First-principles data

At the PBEsol level, Fe₇Ni [#65] shows a unit cell volume of 173.2 Å³ and a number of atoms in the cell of 16.